{"compound": "CaZn2(AsO4)2·4H2O", "space_group": "Pc", "method": "r²SCAN shifted to the HSE06 gap", "photon energy hν at the 1 per micron onset of direct absorption [eV]": 5.67, "computed E_onset − Eg [eV]": 0.36, "photon energy hν at the 10 per micron onset of direct absorption [eV]": 6.02, "coefficient of direct absorption for 589 nm light [per μm]": 0.00, "ideal solar cell efficiency η (thickness L = 0.5 μm, direct absorption) [%]": 0.0}
{"compound": "C6H8MnO4", "space_group": "C2/c", "method": "r²SCAN+rVV10 shifted to the HSE06 gap", "photon energy hν at the 1 per micron onset of direct absorption [eV]": 5.14, "computed E_onset − Eg [eV]": 0.08, "photon energy hν at the 10 per micron onset of direct absorption [eV]": 5.61, "coefficient of direct absorption for 589 nm light [per μm]": 0.00, "ideal solar cell efficiency η (thickness L = 0.5 μm, direct absorption) [%]": 0.0}
{"compound": "Sm3NiGaS7", "space_group": "P63", "method": "r²SCAN shifted to the HSE06 gap", "remark": "4f levels left out", "photon energy hν at the 1 per micron onset of direct absorption [eV]": 3.00, "computed E_onset − Eg [eV]": 0.13, "photon energy hν at the 10 per micron onset of direct absorption [eV]": 3.10, "coefficient of direct absorption for 589 nm light [per μm]": 0.00, "ideal solar cell efficiency η (thickness L = 0.5 μm, direct absorption) [%]": 4.3}
{"compound": "ordered Rb0.5K1.5TeO3", "space_group": "P-3", "method": "r²SCAN shifted to the HSE06 gap", "photon energy hν at the 1 per micron onset of direct absorption [eV]": 4.93, "computed E_onset − Eg [eV]": 0.20, "photon energy hν at the 10 per micron onset of direct absorption [eV]": 5.11, "coefficient of direct absorption for 589 nm light [per μm]": 0.00, "ideal solar cell efficiency η (thickness L = 0.5 μm, direct absorption) [%]": 0.0}
{"compound": "Rb2KPaO4", "space_group": "P2/m", "method": "r²SCAN shifted to the HSE06 gap", "photon energy hν at the 1 per micron onset of direct absorption [eV]": 4.86, "computed E_onset − Eg [eV]": 0.56, "photon energy hν at the 10 per micron onset of direct absorption [eV]": 5.43, "coefficient of direct absorption for 589 nm light [per μm]": 0.00, "ideal solar cell efficiency η (thickness L = 0.5 μm, direct absorption) [%]": 0.0}
{"compound": "Sr2TiO4", "space_group": "P21/c", "method": "r²SCAN shifted to the HSE06 gap", "photon energy hν at the 1 per micron onset of direct absorption [eV]": 5.98, "computed E_onset − Eg [eV]": 0.12, "photon energy hν at the 10 per micron onset of direct absorption [eV]": 6.34, "coefficient of direct absorption for 589 nm light [per μm]": 0.00, "ideal solar cell efficiency η (thickness L = 0.5 μm, direct absorption) [%]": 0.0}
{"compound": "LiEuP3O9", "space_group": "P-1", "method": "r²SCAN shifted to the HSE06 gap", "photon energy hν at the 1 per micron onset of direct absorption [eV]": 4.47, "computed E_onset − Eg [eV]": 1.37, "photon energy hν at the 10 per micron onset of direct absorption [eV]": 10.31, "coefficient of direct absorption for 589 nm light [per μm]": 0.00, "ideal solar cell efficiency η (thickness L = 0.5 μm, direct absorption) [%]": 0.3}
{"compound": "K3SiS3", "space_group": "C2/m", "method": "r²SCAN+rVV10 shifted to the HSE06 gap", "photon energy hν at the 1 per micron onset of direct absorption [eV]": 4.26, "computed E_onset − Eg [eV]": 0.25, "photon energy hν at the 10 per micron onset of direct absorption [eV]": 4.68, "coefficient of direct absorption for 589 nm light [per μm]": 0.00, "ideal solar cell efficiency η (thickness L = 0.5 μm, direct absorption) [%]": 0.0}
{"compound": "Ag2CuNiF6", "space_group": "P21/c", "method": "r²SCAN+U shifted to the HSE06 gap", "photon energy hν at the 1 per micron onset of direct absorption [eV]": 3.89, "computed E_onset − Eg [eV]": 0.14, "photon energy hν at the 10 per micron onset of direct absorption [eV]": 4.63, "coefficient of direct absorption for 589 nm light [per μm]": 0.00, "ideal solar cell efficiency η (thickness L = 0.5 μm, direct absorption) [%]": 0.1}
{"compound": "lead chlorobromide", "space_group": "R-3m", "method": "r²SCAN shifted to the HSE06 gap + SOC", "photon energy hν at the 1 per micron onset of direct absorption [eV]": 3.16, "computed E_onset − Eg [eV]": 0.22, "photon energy hν at the 10 per micron onset of direct absorption [eV]": 3.74, "coefficient of direct absorption for 589 nm light [per μm]": 0.00, "ideal solar cell efficiency η (thickness L = 0.5 μm, direct absorption) [%]": 2.8}
{"compound": "La3BiMn8O20", "space_group": "Pm", "method": "r²SCAN+U shifted to the HSE06 gap", "photon energy hν at the 1 per micron onset of direct absorption [eV]": 2.97, "computed E_onset − Eg [eV]": 0.13, "photon energy hν at the 10 per micron onset of direct absorption [eV]": 3.50, "coefficient of direct absorption for 589 nm light [per μm]": 0.00, "ideal solar cell efficiency η (thickness L = 0.5 μm, direct absorption) [%]": 4.7}
{"compound": "sodium cadmium sulfate", "space_group": "C2/c", "method": "r²SCAN shifted to the HSE06 gap", "photon energy hν at the 1 per micron onset of direct absorption [eV]": 6.72, "computed E_onset − Eg [eV]": 0.72, "photon energy hν at the 10 per micron onset of direct absorption [eV]": 7.61, "coefficient of direct absorption for 589 nm light [per μm]": 0.00, "ideal solar cell efficiency η (thickness L = 0.5 μm, direct absorption) [%]": 0.0}